orthorhombic SmRhZn (Pnma) by DFT-r2SCAN => formation enthalpy -0.73 eV atom⁻¹